Simulation summary

| compound | space group | system | theory | remark | result |
|---|---|---|---|---|---|
| TiMnIr₆ | P4/mmm, no. 123 | - | r2SCAN + SOC | - | orbital moments (spins along a, Mn) 0.062 μB |
| KBO2 | R-3c | electrons | r2SCAN + SOC | - | highest power factor over relaxation time (300 K) 3.3 ×10¹⁰ W/(m K² s); highest power factor over relaxation time (600 K) 9.2 ×10¹⁰ W/(m K² s); highest power factor over relaxation time (900 K) 16 ×10¹⁰ W/(m K² s) |
| SrSnVF₆ | P3̄1c, no. 163 | - | r2SCAN+U | - | energy above hull 162 meV/atom; density 4.29 g/cm³; formation energy with spin-orbit coupling -3.093 eV/atom |
| Hf2InSb3 | P-4m2 | - | r²SCAN | - | states at Fermi level with spin-orbit coupling 0.35 per eV per atom |
| RbBa2Ni2F9 | R3m | - | HSE06 | - | sizes of the largest moments within atomic spheres (Ni) 1.74 μB |
| RhRuO4 | I41md | - | r²SCAN | - | plasma frequency 2.24 eV; rms Fermi velocity 2.29 ×10⁵ m/s; resistivity times mean free path 25.4 ×10⁻¹⁶ Ω m²; lowest plasma frequency 1.71 eV; highest plasma frequency 2.46 eV; resistivity times mean free path along best axis 22.9 ×10⁻¹⁶ Ω m² |
| FeCoAl2 | P4/mmm | - | r²SCAN | doubtful: it relaxed to a cell whose proportions differ from the given one's by over 8% | net moment 0.54 μB/atom |
| ilmenite-type NiMnO3 | R-3 | at 300 K | r2SCAN+U | - | lattice thermal conductivity (a) 26 W/(m K); lattice thermal conductivity (b) 26 W/(m K); lattice thermal conductivity (c) 23 W/(m K) |
| Ru₇B₃ | P6₃mc, no. 186 | - | r²SCAN | - | unscreened plasma energy of free electrons 2.67 eV; least unscreened plasma energy over polarisations 2.47 eV; lowest plasmon 8.29 eV; plasmonic quality −ε1/ε2 at 633 nm 0.59; sunlight absorbed by an opaque piece 30 %; daylight through a 10 nm film 17 % |
| AgInSe2 | R-3m | - | r²SCAN | - | plasma frequency 1.21 eV; rms Fermi velocity 2.88 ×10⁵ m/s; resistivity times mean free path 109 ×10⁻¹⁶ Ω m²; lowest plasma frequency 1.14 eV; highest plasma frequency 1.33 eV; resistivity times mean free path along best axis 89.5 ×10⁻¹⁶ Ω m² |
| La₂CBr | R3̄m, no. 166 | partner: Al(001) | r2SCAN+rVV10 | - | work of adhesion to Al(001) by r2SCAN+rVV10 1.91 J/m²; wetting ratio with Al(001) by r2SCAN+rVV10 0.78 |
| mercuric sulfide (HgS) | P4₂/mnm, no. 136 | - | r2SCAN+rVV10 | - | reflectance (450 nm) 27 %; reflectance (550 nm) 25 %; reflectance (633 nm) 24 %; reflectance (650 nm) 24 % |